Simulation summary

r²SCAN+U predicts that CaPuO2(SeO3)2 (space group P-1, no. 2) has a Pu local moment of 1.65 μB.

DFT (r2SCAN) predicts that LiSr2InB4O10 (space group P2_1/c, no. 14) has a heat of formation of -2.72 eV/atom.

r²SCAN+rVV10 gives amorphous Sn66Si27Zn7 oxide (remark: a learned potential made the glass) a Cahill-Pohl minimum thermal conductivity at 300 K of 0.92 W/m-K, a κ_min (Cahill-Pohl, high-T limit) of 1.0 W/m-K, a longitudinal wave velocity of 4.93 km s⁻¹ and a transverse elastic wave velocity of 2.61 km s⁻¹.

r²SCAN+U gives A-site-ordered perovskite BiCu3Mn4O12 an atomic volume of 9.7 Å3/atom.

r²SCAN+D3(BJ) predicts that CCl3F3Pb (space group C2/m, no. 12) has a harmonic average of the effective mass of holes over crystal directions of 3.264 m_0.

r²SCAN shifted to the HSE06 gap predicts that Mg3ZnO4 (space group Cmmm, no. 65) has a direct-transition absorption onset at α = 1 × 10⁴ cm⁻¹ of 5.73 eV, a theoretical E_onset − E_g of 0.43 eV, a direct-transition absorption onset at α = 10 × 10⁴ cm⁻¹ of 6.18 eV, a linear absorption coefficient (direct transitions, 589 nm) of 0.00 per μm and an ideal solar conversion efficiency of a 0.5 micron thick PV cell without phonon-assisted absorption of 0.0 %.

r²SCAN+rVV10 predicts that AgVP2S6 (space group P2/c) has a P–S nearest-neighbor distance of 1.97 Å, a V–S nearest-neighbor distance of 2.42 Å and an Ag–S nearest-neighbor distance of 2.69 Å.

r²SCAN+rVV10 predicts that C14H10CdN6Zn (space group Cccm, no. 66) has an electron band mass of 7.70 m_0.

DFT (r2SCAN) gives Au5In4Ge (space group P1, no. 1) a mean Au Bader volume of 23.8 Å^3, a mean In Bader volume of 19.3 Å^3 and a mean Ge Bader volume of 17.0 Å^3.

DFT (r2SCAN) gives Cs2CaH4 (space group I4/mmm) a heat of formation of -0.45 eV/atom.

DFT (r2SCAN) gives CaBe2N2 (space group I4/mcm, no. 140) an a-axis CTE at 300 K of 2.2 ppm/K, a b-axis CTE at 300 K of 2.2 ppm/K and a coefficient of thermal expansion (CTE) in the c direction at 300 K of 27.0 ppm/K.

MACE-MPA-0 (machine-learned potential) predicts that Hf2AgCu (space group P4mm, no. 99) (remark: without LO-TO splitting) has a highest phonon wavenumber at q = 0 (without LO–TO splitting) of 148 cm-1.

r²SCAN+rVV10 predicts that TaP2NCl12 (space group C2/c, no. 15) has a P–N nearest-neighbor distance of 1.55 Å, a P–Cl nearest-neighbor distance of 1.96 Å and a Ta–Cl nearest-neighbor distance of 2.35 Å.

DFT (r2SCAN) predicts that a vacancy–antimony defect pair (Va_Sn–Sb_Sn) in rutile SnO2 (space group P4_2/mnm, no. 136) (remark: Sb_Sn–v_Sn can rearrange into a lower defect) has a metastable transition level ε(−/2−) measured from the VBM of 0.90 eV.

r²SCAN+rVV10 predicts that C8H4N2S2 (space group P21/c) has a theoretical band gap E_g of 3.06 eV.

r²SCAN with HSE06 band edges gives a vacant zirconium site in zircon (ZrSiO4) (in the growth limit that most favours this defect) a formation energy (E_F = E_g/2) of 4.78 eV.